First-principles data

SrCuGaAl (R3m) by r²SCAN → cell volume (hexagonal axes) 266.8 Å³, number of formula units Z 3
RbScGeBr2Cl4 (C2) by r²SCAN → cell volume V (18 atoms) 592.3 Å³